Computed values

At the r²SCAN level, ZrV(PO4)3 (R3c) shows an ab-plane effective electron mass of 5.6 m₀ and an electron effective mass along c of 4.8 m₀.

At the HSE06 with spin–orbit coupling level, CaAl2Si2 (P-3m1) shows an intrinsic carrier concentration at 300 K of 7.2e+19 cm⁻³, an intrinsic carrier concentration at 600 K of 1e+20 cm⁻³ and an intrinsic carrier concentration at 900 K of 1.5e+20 cm⁻³.

According to r²SCAN, Ti4GeC3 (P63/mmc, no. 194) has an elastic stiffness C11 of 413 GPa, an elastic stiffness C12 of 99.7 GPa, an elastic stiffness C13 of 102 GPa, an elastic stiffness C33 of 374 GPa and an elastic stiffness C44 of 154 GPa.

At the r2SCAN+rVV10 level, V4SiTe4 (Pbam, no. 55) shows a N(EF) of 0.31 per eV per atom.